r2SCAN with independent particles and HSE06's gap, at long wavelengths predicts that CaCO3 (space group P3_221) (gap: HSE06, wavelength: 589, thickness: 500) has a static refractive index in the independent-particle approximation of 1.64 and an independent-particle birefringence Δn in the long-wavelength limit of 0.117. As measured, CaCO3 (calcite) has a refractive index of 1.658 (at 589 nm, one index of a birefringent crystal). As measured, CaCO3 (calcite, R-3c) has a size of the birefringence of 0.172 (at 589 nm).

r2SCAN with independent particles and r2SCAN's gap, at long wavelengths gives Sr3WN4 (space group P-42_1c) (gap: own, wavelength: 589, thickness: 500) a static refractive index in the independent-particle approximation of 2.41 and an independent-particle birefringence Δn in the long-wavelength limit of 0.054.